Simulation summary

* R-3m Ba3P2O8(01-15) on P4/nbm BaAl2Te4(100): r2SCAN+rVV10 work of separation 0.46 J/m², shortest distance across 2.60 Å, interface dipole -1.25 eV
* YScO3 in R-3: DFT-r2SCAN field gradient Vzz (O) -0.91 ×10²¹ V/m², field gradient's asymmetry (O) 0.69, quadrupole coupling size (O) 0.560 MHz, highest NQR line (O) 0.156 MHz
* VCoP2 in No. 26: DFT-r2SCAN field gradient Vzz (V) -4.43 ×10²¹ V/m², field gradient's asymmetry (V) 0.78, quadrupole coupling size (V) 5.57 MHz, highest NQR line (V) 1.12 MHz, field gradient Vzz (Co) 3.05 ×10²¹ V/m², field gradient's asymmetry (Co) 0.08
* FrLiCdO2 in C2/m: DFT-r2SCAN formation energy -1.42 eV/atom
* hexagonal NbN(10-11)/MgNb2O6(100): r2SCAN+rVV10 shortest distance across 1.90 Å, interface dipole 0.906 eV
* CoZn3 in No. 139: r2SCAN+rVV10 density 8.49 g/cm³, energy above competing phases 37 meV/atom, cohesive energy 2.54 eV/atom, states at Fermi level 0.13 per eV per atom
* Sc5Rh4Si6 in No. 71: DFT-r2SCAN (remark: metallic, and in good metals electrons carry most of the heat) bulk over shear modulus 1.94, longitudinal sound speed 6.58 km/s, transverse sound speed 3.64 km/s, mean sound speed 4.05 km/s, Debye temperature 475 K, minimum lattice thermal conductivity 1.2 W/(m K)
* YScO4 in Cm, +2% biaxial strain in the (010) plane: DFT-r2SCAN lowest optical phonon at the zone centre (negative if imaginary) 161.7 cm⁻¹, mean electronic relative permittivity 4.186, long-wavelength refractive index (mean over directions) 2.046
* ScNbO4 in C2/m, (110) surface, 11.1 Å film: DFT (LDA) surface ionization energy 7.28 eV
* SrCuBiSb in No. 129: r2SCAN+rVV10 electrons per atom (filled shells, Sb 5s) 1.7, band centre from the Fermi level (filled shells, Sb 5s) -9.45 eV, electrons per atom (filled shells, Sb 5p) 4.3, band centre from the Fermi level (filled shells, Sb 5p) -2.63 eV
* ordered CoTe1.5Se0.5 in No. 12: r2SCAN+rVV10 plasma frequency 3.83 eV, rms Fermi velocity 4.99 ×10⁵ m/s, resistivity times mean free path 17.7 ×10⁻¹⁶ Ω m², lowest plasma frequency 2.71 eV, highest plasma frequency 4.61 eV, resistivity times mean free path along best axis 12.0 ×10⁻¹⁶ Ω m²
* alpha-aluminum(III) oxide, vacancy–silicon defect pair (Va_{O}–Si_{Al}): DFT-r2SCAN (remark: Si_Al–v_O(-3) can rearrange into a lower defect; Si_Al–v_O can rearrange into a lower defect; some electrons of Si_Al(-3) may be the host's own) binding energy (positive if they attract) (Si_Al(-3) + v_O(0) → Si_Al–v_O(-3)) 3.19 eV
* Li2MnFeO4 in Imma: r2SCAN+U bulk modulus 129 GPa
* Rb3NpGe2O8 in C2/m: r2SCAN+U magnetisation 0.096 T
* ZrSi2(001)/TiSb2(110): r2SCAN+rVV10 work of separation 2.03 J/m², shortest distance across 2.50 Å, contact potential -0.601 eV
* BiScTe3 in No. 160, vacant bismuth site (Va_{Bi}): r2SCAN+rVV10 with HSE06 band edges transition level above valence band (0/-1) 0.01 eV, transition level below conduction band (0/-1) 1.28 eV, transition level above valence band (-1/-2) 0.03 eV, transition level below conduction band (-1/-2) 1.26 eV, transition level above valence band (-2/-3) 0.07 eV, transition level below conduction band (-2/-3) 1.22 eV
* Ag2Ti4O9 in No. 12, vacant silver site (Va_{Ag}), Wyckoff site 4i, x = 0.02, y = 0, z = 0.38: DFT-HSE06 (remark: further charges may be stable) transition level above valence band (0/-1) 0.48 eV, transition level below conduction band (0/-1) 2.69 eV
* YZrCu in No. 129: DFT-r2SCAN formation energy -0.10 eV/atom
* PbTi2O6 in No. 12: r2SCAN + spin-orbit coupling (remark: The undoped crystal's own electrons and holes change the coefficient by 10 μV/K or more up to 10¹⁸ per cm³ at 900 K, and the second set's often at heavier doping and lower temperature too. Those values hang on the gap, and on giving electrons and holes the same relaxation time. r2SCAN usually makes a gap too narrow. HSE06 gives these bands a gap of 2.24 eV) undoped conductivity over relaxation time (best conducting, 900 K) 0.0040 ×10¹⁸ per Ω m s, undoped conductivity over relaxation time (second, 900 K) 0.0019 ×10¹⁸ per Ω m s, undoped conductivity over relaxation time (third, 900 K) 0.0012 ×10¹⁸ per Ω m s
* NaLiSrMgF6 in No. 4: DFT-r2SCAN formation energy -3.62 eV/atom
* ScHf2Ir3 in No. 123: PET-OMAD-S (machine-learned potential) shear modulus (Hill average) 64.53 GPa, Young's modulus (Hill average) 172.9 GPa, elastic constant C11 247.3 GPa, elastic constant C12 113.9 GPa, elastic constant C13 164.9 GPa, elastic constant C33 253.4 GPa
* Au4In3Ga4 in No. 71: DFT-r2SCAN states at the Fermi level 0.34 per eV per atom
* scandium sesquiselenide in No. 167: DFT-PBEsol volume 23.5 Å³/atom
* Ta5Ni4P4 in No. 87, (110) surface, Ni-terminated, with Ta beneath: DFT-r2SCAN work function 4.10 eV